With r²SCAN+U, we obtain for Mg4NiO5 in C2/m a rigidity modulus of 130 GPa, an elastic modulus of 312 GPa, a Poisson's ratio (μ) of 0.20, a mass per unit volume of 4.23 g cm⁻³, a bulk modulus B of 175 GPa and a universal elastic anisotropy index of 0.06.
Calculations on YSeI in #59 (-1% isotropic strain within the (001) plane) with r²SCAN+D3(BJ) yield a lowest optical-branch frequency at the BZ center (negative for an imaginary mode) of 41.56 cm^-1.
With r²SCAN+rVV10, we obtain for barium copper bromide (BaCuBr₄) in #119 a ΔE to next VB (same spin) of 0.23 eV.
Calculations on the Hf-Fe-Pd compound HfFe₂Pd₉ in #123 with DFT (r2SCAN) yield a DOS at the Fermi level of 0.39 per eV per atom.
With DFT (r2SCAN), we obtain for the Ni-Rh-Ir compound Ni₂Rh₂Ir₅ in #12 an ωp of 3.47 eV, a vF,rms of 2.42 ×10⁵ m/s, a bulk resistivity × electron mean free path of 11.0 ×10⁻¹⁶ Ω m², a minimum plasma frequency of 3.00 eV, a ħω_p (max) of 3.79 eV and a ρλ along the most favorable axis of 9.21 ×10⁻¹⁶ Ω m².
With r²SCAN with spin–orbit coupling, we obtain for the Rb-Au compound Rb₃Au₇ in #65 (remark: The undoped crystal's own electrons and holes change the coefficient by 10 μV/K or more up to 10²¹ per cm³ at 300 K, up to 10²¹ at 600 K and up to 10²¹ at 900 K, and the second set's often at heavier doping and lower temperature too. Those values, of which some even have their sign reversed, hang on the overlap, and on giving electrons and holes the same relaxation time. r2SCAN can close a real gap. HSE06 gives these bands no gap) a Seebeck coefficient S of the undoped material at room temperature of -2 μV K⁻¹, a Seebeck coefficient S of the undoped material at 600 K of -3 μV K⁻¹ and a Seebeck coefficient S of the undoped material at 900 K of -2 μV K⁻¹.
With DFT-PBEsol, we obtain for CdCN₂ (cadmium carbodiimide) in #166 (+0.75% [11̄00] uniaxial strain) a lowest optical-branch frequency at the BZ center (negative for an imaginary mode) of 189.5 cm^-1, a κl,avg (300 K) of 6.078 W/(m K), a lattice contribution to the thermal conductivity normal to the c axis at room temperature of 5.425 W/(m K) and a Tr(κL)/3 at room temperature with zero isotopic mass variance of 6.123 W/(m K).
Calculations on luzonite-type In₀.₂₅Ga₀.₇₅P with r²SCAN with spin–orbit coupling yield a Seebeck coefficient S of the undoped material at 900 K of -272 μV K⁻¹.